Simulation summary

| compound | space group | functional | remark | result |
|---|---|---|---|---|
| orthorhombic BaInGa2 | Pnma | DFT (r2SCAN) | - | volume of the unit cell (Z = 4) 432.5 Å³; volume per atom 27.03 Å³ |
| tetragonal TaNi6In | P4/mmm | BEEF-vdW | - | volume of the unit cell (8 atoms) 103.0 Å³ |
| rhombohedral MgSi2 | R-3m | r²SCAN+rVV10 | - | volume of the unit cell (hexagonal axes) 170.7 Å³; number of formula units Z 3 |
| orthorhombic LuWO4 | Cmmm | PET-OMAD-S (machine-learned potential) | doubtful: it relaxed to a cell whose proportions differ from the given one's by over 8% | volume of the unit cell 151.6 Å³; number of atoms in the cell 12 |
| monoclinic Bi2MnScO6 | P21/c | DFT (r2SCAN) | - | volume of the unit cell 250.4 Å³; number of formula units Z 2 |
| cubic Hf2VPt | Fm-3m | DFT (PBEsol) | - | volume of the unit cell 274.8 Å³; number of atoms in the cell 16; volume per atom 17.17 Å³ |
| tetragonal TaCoNiGa | P4/nmm | PET-OMat-S (machine-learned potential) | - | volume of the unit cell (Z = 2) 106.1 Å³; volume per atom 13.27 Å³ |
| orthorhombic NiMnS2 | Pna21 | r²SCAN+rVV10 | - | volume of the unit cell (Z = 4) 297.9 Å³ |
| hexagonal NaNbS2 | P63/mmc | DFT (r2SCAN) | - | volume of the unit cell (Z = 2) 142.9 Å³ |
| SrIr2In5 | Immm | DFT (r2SCAN) | - | volume of the unit cell (Z = 2) 374.9 Å³; volume per atom 23.43 Å³ |
| orthorhombic ZnAlNO | Pmc21 | MACE-MPA-0 (machine-learned potential) | - | volume of the unit cell (8 atoms) 90.79 Å³; volume per atom 11.35 Å³ |
| Pd2CuAgAu4 | P4/mmm | DFT (r2SCAN) | - | volume of the unit cell 128.7 Å³; number of atoms in the cell 8 |
| rhombohedral In(OH)3 | R-3 | r²SCAN+D4 | - | volume of the unit cell (hexagonal axes) 755.2 Å³; number of formula units Z 12 |
| rhombohedral Hf2CN | R-3m | DFT (PBEsol) | - | volume of the unit cell (hexagonal axes, Z = 6) 284.1 Å³ |
| tetragonal HfPdCuGa2 | I-4m2 | DFT (PBEsol) | - | volume of the unit cell (Z = 2) 156.7 Å³ |
| tetragonal Ag4Au2TaNbS8 | P-4m2 | DFT (r2SCAN) | - | volume of the unit cell 436.1 Å³; number of formula units Z 1 |
| trigonal La2YSe3 | P-3m1 | r²SCAN+rVV10 | - | volume of the unit cell (Z = 1) 159.2 Å³ |
| trigonal InGa2BP4 | P3m1 | GFN1-xTB (tight binding) | - | volume of the unit cell 165.2 Å³; number of atoms in the cell 8 |
| chalcopyrite BeSnAs2 | I-42d | hybrid DFT (HSE06) | - | volume of the unit cell (Z = 4) 353.4 Å³; volume per atom 22.09 Å³ |
| orthorhombic Ag3PTe4 | Pmn21 | r²SCAN+rVV10 | - | volume of the unit cell (16 atoms) 475.2 Å³; volume per atom 29.70 Å³ |
| Cr3Te2Se2 | C2/m | hybrid DFT (HSE06) | - | volume of the unit cell (Z = 2) 324.3 Å³ |
| rhombohedral PbLaMgTaO6 | R3 | DFT (r2SCAN) | - | volume of the unit cell (hexagonal axes) 386.7 Å³; number of atoms in the cell 30 |
| Rb2LiTlI4 | P2/m | r²SCAN+rVV10+SOC | - | volume of the unit cell (Z = 1) 331.7 Å³; volume per atom 41.46 Å³ |
| rhombohedral ZnPb3Se2Te2 | R3m | DFT (r2SCAN) | - | volume of the unit cell (hexagonal axes, 24 atoms) 730.3 Å³ |